Calculated properties

Crystal & Space group & Theory & Result \\
\hline
cesium mercury plutonium sulfide CsHgPuS$_{3}$ & #63 & r2SCAN+rVV10 shifted to the HSE06 gap & refractive index in the long-wavelength limit 2.29; electronic part of the relative permittivity (ε$_{el}$) 5.22; RI at 589 nm 2.49; birefringence in the long-wavelength limit 0.224; birefringence value (Δn) at λ = 589 nm 0.382; photon energy hν at the 1 per micron onset of direct absorption 2.22 eV \\
chromium niobium telluride CrNb$_{2}$Te$_{6}$ & #12 & r2SCAN+rVV10 & ρλ along the worst axis 90.7 ×10⁻¹⁶ Ω m² \\
FePd4Cu5 & P4/mmm & DFT-r2SCAN & average Bader charge of Fe 0.51 e; average Bader charge of Pd -0.30 e; average Bader charge of Cu 0.14 e \\
Pd3Ag3Au2 & Pmmm & DFT-r2SCAN & 450 nm reflectance 50 %; 550 nm reflectance 56 %; 633 nm reflectance 60 %; 650 nm reflectance 60 % \\